r2SCAN+U run on TmCrO4 (space group I4_122) finished: hole effective mass in the ab plane = 8.5 m_0, c-axis hole effective mass = 2.5 m_0
r2SCAN+U run on SrCaMnO4 (space group I4mm) finished: hole effective mass in the ab plane = 2.8 m_0, c-axis hole effective mass = 1.1 m_0
r²SCAN run on RbKV2O6 (space group C2/c) finished: hole effective mass along [100] = 9.9 m_0, hole effective mass along b = 16 m_0
r2SCAN+U+rVV10 run on Mn2I3Cl (space group C2/m) finished: hole effective mass along b = 0.33 m_0, hole band mass in a direction inclined at 11° to [001] = 36 m_0
r²SCAN run on NaCa4(BO3)3 (space group Ama2) finished: hole effective mass along [100] = 3.5 m_0, c-axis hole effective mass = 24 m_0, hole effective mass along b = 46 m_0
r2SCAN+U run on Sr3BiMn2Ti2O12 (space group C2/m) finished: effective hole mass mh parallel to [10−1] = 0.44 m_0, hole effective mass along b = 12 m_0, effective hole mass mh parallel to [101] = 18 m_0
r2SCAN+rVV10 run on WMo3Te2Se6 (space group P-6m2) finished: hole effective mass in the ab plane = 0.64 m_0
r²SCAN run on Ba2CdUO6 (space group C2/m) finished: hole effective mass along b = 0.79 m_0, c-axis hole effective mass = 1.1 m_0, effective mass of holes normal to the (100) plane = 17 m_0
r2SCAN+rVV10 run on CsHg2VCl8 (space group P-1) finished: hole effective mass at 12° from [110] = 17 m_0, hole effective mass at 11° from [1−10] = 19 m_0
r²SCAN run on x-C2S (space group P2_1/c) finished: hole effective mass at 3° from the a axis = 9.1 m_0, hole effective mass along b = 22 m_0, valence-band hole effective mass at an angle of 3° to the reciprocal axis c* = 38 m_0
r²SCAN run on NaAgZnCl4 (space group Imma) finished: c-axis hole effective mass = 1.5 m_0, hole effective mass along b = 3.1 m_0, hole effective mass along [100] = 4.5 m_0
r2SCAN+U run on Mg3Mn4O7 (space group Immm) finished: hole effective mass along b = 2.5 m_0, hole effective mass along [100] = 4.2 m_0, c-axis hole effective mass = 42 m_0
r2SCAN+rVV10 run on caesium tetraphenylborate (C24H20BCs) (space group I-42m) finished: hole effective mass in the ab plane = 24 m_0, c-axis hole effective mass = 26 m_0
r2SCAN+rVV10 run on K2CdZnCl6 (space group R-3) finished: hole effective mass in the ab plane = 1.4 m_0, c-axis hole effective mass = 0.87 m_0
r2SCAN+rVV10 run on Cs2AgHCl6 (space group P4_2/mnm) finished: hole effective mass in the ab plane = 1.4 m_0
r²SCAN run on TlHgAs3S6 (space group P2_1/c) finished: hole effective mass at 11° from the a axis = 1.5 m_0, valence-band hole effective mass at an angle of 11° to the reciprocal axis c* = 2.8 m_0, hole effective mass along b = 3.7 m_0